{"compound": "MnCoAs2O7", "space_group": "C2", "method": "PBE+U", "total spin moment [μB/formula unit]": 0.00}
{"compound": "CaY2BeO5", "space_group": "Pnma", "method": "DFT-r2SCAN", "total spin moment [μB/formula unit]": 0.00}
{"compound": "YMn2Sn2", "space_group": "I4/mmm", "method": "DFT-r2SCAN", "remark": "not the ground state", "total spin moment [μB/formula unit]": 7.84}
{"compound": "MnBe16Sn7Ge8As32", "space_group": "P-4", "method": "DFT-r2SCAN", "total spin moment [μB/formula unit]": 0.00}